DFT results

Within r2SCAN+rVV10 and r2SCAN, orthorhombic Au2BaSe4Sn (C222_1) (remark: signs depend on the cell's orientation) is found to have a piezoelectric strain coefficient (d14) of 5.9 pC/N, a piezoelectric strain coefficient (d25) of 3.2 pC/N and a piezoelectric strain coefficient (d36) of -4.2 pC/N.
Within r²SCAN, orthorhombic Co2Sb2ScTa (Pmn2_1) (remark: signs depend on the cell's orientation) is found to have a piezoelectric strain coefficient (d15) of 6.9 pC/N, a piezoelectric strain coefficient (d24) of -4.5 pC/N, a piezoelectric strain coefficient (d31) of 3.1 pC/N, a piezoelectric strain coefficient (d32) of -2.8 pC/N and a piezoelectric strain coefficient (d33) of 0.2 pC/N.